Computed values

BaLaMg2 in #25 / r²SCAN / energy above the convex hull 81 meV/atom / cohesive energy (E_coh) 2.38 eV/atom / density of states at the Fermi level 0.79 per eV per atom / bare Sommerfeld coefficient 7.48 mJ/(mol K²) / density 3.83 g cm⁻³